Simulation summary

Be1 Mg4 S1 Se4 (R3m) by DD-r²SCANH -> calculated min. direct gap 4.515 eV
CsPbI3 (Cmcm), +1.6% biaxial strain in the (001) plane by HSE06 -> calculated min. direct gap 3.113 eV, median photon energy of the optical transitions 5.475 eV
Bi4 H4 In4 K1 Rb3 (R3m) by HSE06 -> calculated min. direct gap 0.435 eV
Lu1 O4 Ta1 (I41/a), pressurized to 20 GPa by HSE06 -> calculated min. direct gap 6.135 eV
Cd1 P2 Si1 (I-42d), uniaxial [110] strain of +2.4% by LDA -> calculated min. direct gap 1.049 eV [measured: unstrained Cd1 P2 Si1 (I-42d): smallest direct gap = 2.65 eV (298 K)]
Ag2 Cs3 I1 (P4/mmm) by PBEsol -> calculated min. direct gap 0.855 eV
Al4GeHfO10 (Amm2), at 5 GPa by PBEsol0+SOC -> calculated min. direct gap 6.918 eV
As1 Ga3 N1 P1 (Imm2) by HSE06 -> calculated min. direct gap 0.643 eV
H2 S2 Sr1 (P-3m1) by rVV10 -> calculated min. direct gap 3.343 eV
Sc2InAl2N5 (P-1) by SOGGA11-X -> calculated min. direct gap 5.259 eV
C28H22O2S4 (P21/c), pressurized to 2 GPa by DD-r²SCANH -> calculated min. direct gap 2.135 eV
C1 Sn1 (P3m1), +2.4% biaxial strain in (0001), no Poisson relaxation by PBEsol0 -> calculated min. direct gap 1.874 eV